Calculated properties

Q: What does r2SCAN+U give for Cr2 Na3 O6 Sc1 (C2/m)?
A: The energy separation to the next valence band of the same spin is 0.02 eV.

Task: estimate the DFT-r2SCAN result for Ga4 La1 Zn2 (Cmmm).
Answer: interband part of Im ε(ω) at a photon energy of 3 eV 16 and interband part of Im ε(ω) at a photon energy of 5 eV 5.6

Q: What does DFT-r2SCAN give for Al1 Ba1 O6 Os1 (P312)?
A: The electron eff. mass (ab plane) is 12 mₑ and the electron effective mass along [001] is 7.1 mₑ.

Q: What does r2SCAN+rVV10 give for Fr2 Np1 Pd3 S6 (Fmmm)?
A: The Np-site μ$_{spin}$ magnitude (incl. SOC) is 2.68 μB.

Q: What does DFT-r2SCAN give for CoP (Pnma)?
A: The modulus of rigidity (G) is 118 GPa and the tensile modulus is 296 GPa.

Q: What does r2SCAN and r2SCAN+rVV10 give for gamma-PdCl2 (P21/c)?
A: The total (electronic + ionic) dielectric constant is 6.3.

Q: What does DFT-HSE06 give for ordered BaTe$_{0.2}$Se$_{0.8}$ (Immm)?
A: The calculated direct gap E$_{g}$^dir is 2.64 eV, the calculated E$_{g}$^SOC is 2.36 eV and the calculated minimum direct band gap with spin-orbit coupling is 2.47 eV.

Task: estimate the DFT-HSE06 result for Mg1 S4 Se2 Zn5 (P3m1).
Answer: calculated E$_{g}$^dir 2.814 eV